calcium metagermanate in #15, calculated at 300 K | DFT (r2SCAN) | lattice thermal conductivity along the a axis: 4.4 W m-1 K-1 | lattice thermal conductivity along [010]: 3.7 W m-1 K-1 | c-axis lattice thermal conductivity: 6.3 W m-1 K-1
CoCrSbO<sub>6</sub> in #102, calculated at 600 K | r2SCAN+U | lattice thermal conductivity along the a axis: 8.9 W m-1 K-1 | lattice thermal conductivity along [010]: 8.9 W m-1 K-1 | c-axis lattice thermal conductivity: 10 W m-1 K-1
Cu<sub>2</sub>CdSiSe<sub>4</sub> in #121, calculated at 300 K | DFT (r2SCAN) | lattice contribution to the thermal conductivity: 3.4 W m-1 K-1 | isotopically pure lattice thermal conductivity: 3.4 W m-1 K-1 | phonon thermal conductivity κ<sub>ph</sub> in grains of size 100 nm: 1.6 W m-1 K-1 | lattice contribution to the thermal diffusivity: 1.9 mm²/s | constant-volume volumetric heat capacity ρc_v: 1.73 MJ/(m³ K) | C<sub>v</sub>-weighted anharmonic phonon linewidth as % of frequency: 3.7
Sr<sub>3</sub>MgGeN<sub>4</sub> in #52, calculated at 300 K | DFT (r2SCAN) | lattice contribution to the thermal conductivity: 3.7 W m-1 K-1 | isotopically pure lattice thermal conductivity: 3.8 W m-1 K-1 | phonon thermal conductivity κ<sub>ph</sub> in grains of size 100 nm: 2.6 W m-1 K-1 | lattice contribution to the thermal diffusivity: 1.8 mm²/s | constant-volume volumetric heat capacity ρc_v: 2.06 MJ/(m³ K) | C<sub>v</sub>-weighted anharmonic phonon linewidth as % of frequency: 1.9
Zn<sub>2</sub>GaV<sub>3</sub>O<sub>8</sub> in #148, calculated at 300 K | r2SCAN+U | lattice contribution to the thermal conductivity: 24 W m-1 K-1 | isotopically pure lattice thermal conductivity: 24 W m-1 K-1 | phonon thermal conductivity κ<sub>ph</sub> in grains of size 100 nm: 9.7 W m-1 K-1 | lattice contribution to the thermal diffusivity: 8.0 mm²/s | constant-volume volumetric heat capacity ρc_v: 2.95 MJ/(m³ K) | C<sub>v</sub>-weighted anharmonic phonon linewidth as % of frequency: 1.1
CaHfV<sub>2</sub>O<sub>8</sub> in #119, calculated at 600 K | DFT (r2SCAN) | lattice contribution to the thermal conductivity: 2.7 W m-1 K-1 | isotopically pure lattice thermal conductivity: 2.7 W m-1 K-1 | phonon thermal conductivity κ<sub>ph</sub> in grains of size 100 nm: 2.4 W m-1 K-1 | lattice contribution to the thermal diffusivity: 0.89 mm²/s | constant-volume volumetric heat capacity ρc_v: 3.01 MJ/(m³ K) | C<sub>v</sub>-weighted anharmonic phonon linewidth as % of frequency: 6.4
Ca<sub>2</sub>P<sub>2</sub>Se<sub>6</sub> in #14, calculated at 600 K | DFT (r2SCAN) | lattice thermal conductivity along the a axis: 0.55 W m-1 K-1 | lattice thermal conductivity along [010]: 0.59 W m-1 K-1 | c-axis lattice thermal conductivity: 0.54 W m-1 K-1
BaAl<sub>2</sub>GeS<sub>6</sub> in #1, calculated at 300 K | DFT (r2SCAN) | lattice contribution to the thermal conductivity: 1.0 W m-1 K-1 | isotopically pure lattice thermal conductivity: 1.0 W m-1 K-1 | phonon thermal conductivity κ<sub>ph</sub> in grains of size 100 nm: 0.84 W m-1 K-1 | lattice contribution to the thermal diffusivity: 0.67 mm²/s | constant-volume volumetric heat capacity ρc_v: 1.53 MJ/(m³ K) | C<sub>v</sub>-weighted anharmonic phonon linewidth as % of frequency: 2.6
CaSn2N2 in R-3m, at 600 K | r2SCAN+rVV10 | lattice contribution to the thermal conductivity: 5.1 W m-1 K-1 | isotopically pure lattice thermal conductivity: 5.2 W m-1 K-1 | phonon thermal conductivity κ<sub>ph</sub> in grains of size 100 nm: 3.9 W m-1 K-1 | lattice contribution to the thermal diffusivity: 2.3 mm²/s | constant-volume volumetric heat capacity ρc_v: 2.17 MJ/(m³ K) | C<sub>v</sub>-weighted anharmonic phonon linewidth as % of frequency: 4.3
Na<sub>2</sub>Zn(SeO<sub>4</sub>)<sub>2</sub>·2H<sub>2</sub>O in #2, calculated at 300 K | DFT (r2SCAN) | lattice contribution to the thermal conductivity: 1.6 W m-1 K-1 | isotopically pure lattice thermal conductivity: 1.7 W m-1 K-1 | phonon thermal conductivity κ<sub>ph</sub> in grains of size 100 nm: 1.5 W m-1 K-1 | lattice contribution to the thermal diffusivity: 0.66 mm²/s | constant-volume volumetric heat capacity ρc_v: 2.50 MJ/(m³ K)
CoSb2-type rhodium diphosphide, calculated at 600 K | DFT (r2SCAN) | lattice contribution to the thermal conductivity: 20 W m-1 K-1 | isotopically pure lattice thermal conductivity: 20 W m-1 K-1 | phonon thermal conductivity κ<sub>ph</sub> in grains of size 100 nm: 11 W m-1 K-1 | lattice contribution to the thermal diffusivity: 7.5 mm²/s | constant-volume volumetric heat capacity ρc_v: 2.61 MJ/(m³ K) | C<sub>v</sub>-weighted anharmonic phonon linewidth as % of frequency: 0.61
BaMg<sub>5</sub>Sb<sub>4</sub> in #164, calculated at 300 K | r2SCAN+rVV10 | lattice contribution to the thermal conductivity: 1.3 W m-1 K-1 | isotopically pure lattice thermal conductivity: 1.3 W m-1 K-1 | phonon thermal conductivity κ<sub>ph</sub> in grains of size 100 nm: 1.0 W m-1 K-1 | lattice contribution to the thermal diffusivity: 0.93 mm²/s | constant-volume volumetric heat capacity ρc_v: 1.36 MJ/(m³ K) | C<sub>v</sub>-weighted anharmonic phonon linewidth as % of frequency: 4.7